compound; space group; functional; Cu 3d partial density of states at the Fermi level per eV per Cu atom; Au 5d partial density of states at the Fermi level per eV per Au atom; Zn 3d partial density of states at the Fermi level per eV per Zn atom
Cu2Au6Zn; C2/m; DFT (r2SCAN); 0.10; 0.069; 0.005